Computed values

Task: estimate the DFT (r2SCAN) result for Tl-2234 (Tl-2234).
Answer: elastic modulus c11 219 GPa, elastic modulus c12 94.9 GPa, elastic modulus c13 51.3 GPa, elastic modulus c33 158 GPa, elastic modulus c44 40.8 GPa and elastic modulus c66 87.6 GPa

Q: What does r2SCAN+U+rVV10 give for Ti3SeCl7 (space group P3, trigonal)?
A: The elastic modulus c11 is 60.8 GPa, the elastic modulus c12 is 15.6 GPa, the elastic modulus c13 is 5.4 GPa, the elastic modulus c33 is 25.2 GPa, the elastic modulus c44 is 5.1 GPa and the elastic modulus c14 is 0.1 GPa.

Task: estimate the DFT (r2SCAN) result for LaYAl6 (space group P-6m2, hexagonal).
Answer: elastic modulus c11 101 GPa, elastic modulus c12 49.3 GPa, elastic modulus c13 42.4 GPa, elastic modulus c33 158 GPa and elastic modulus c44 69.9 GPa

Q: What does r2SCAN+rVV10 give for BOS (space group P1, triclinic)?
A: The elastic modulus c11 is 376 GPa, the elastic modulus c12 is 16.7 GPa, the elastic modulus c13 is 11.5 GPa, the elastic modulus c22 is 15.8 GPa, the elastic modulus c23 is 16.5 GPa and the elastic modulus c33 is 22.8 GPa.

Q: What does DFT (r2SCAN) give for Tm2CoGe2 (space group C2/m)?
A: The elastic modulus c46 is 8.0 GPa.

Task: estimate the DFT (r2SCAN) result for LaMg14Al (space group Amm2, orthorhombic).
Answer: elastic modulus c44 0.7 GPa, elastic modulus c55 18.9 GPa and elastic modulus c66 17.3 GPa

Task: estimate the DFT (r2SCAN) result for Ho3Ni6Al2 (space group Im-3m, cubic).
Answer: elastic modulus c11 169 GPa, elastic modulus c12 84.5 GPa and elastic modulus c44 73.2 GPa

Task: estimate the DFT (r2SCAN) result for BaPt6Ga4 (space group P-6m2, hexagonal).
Answer: elastic modulus c11 225 GPa, elastic modulus c12 127 GPa, elastic modulus c13 125 GPa, elastic modulus c33 203 GPa and elastic modulus c44 42.9 GPa

Q: What does r2SCAN+U give for CaCo2O4 (space group Pnma)?
A: The elastic modulus c44 is 154 GPa, the elastic modulus c55 is 116 GPa and the elastic modulus c66 is 122 GPa.

Task: estimate the r2SCAN+rVV10 result for Sr3ZnBi (space group C2/m, monoclinic).
Answer: elastic modulus c11 37.7 GPa, elastic modulus c12 13.6 GPa, elastic modulus c13 15.0 GPa, elastic modulus c22 47.1 GPa, elastic modulus c23 15.2 GPa and elastic modulus c33 49.3 GPa

Q: What does DFT (r2SCAN) give for La3AgC (space group C2/m, monoclinic)?
A: The elastic modulus c46 is -5.3 GPa.

Q: What does DFT (r2SCAN) give for YMg14Ga (space group Amm2)?
A: The elastic modulus c44 is 3.7 GPa, the elastic modulus c55 is 20.0 GPa and the elastic modulus c66 is 14.6 GPa.